Task: give the experimental result for Mg2Eu (MgZn2 type, P63/mmc, Z = 4).
Answer: unit cell volume 363.3 Å³

Q: What unit cell volume has been measured for Pr3InN (cubic, Pm-3m, 5 atoms per cell)?
A: 125.7 Å³.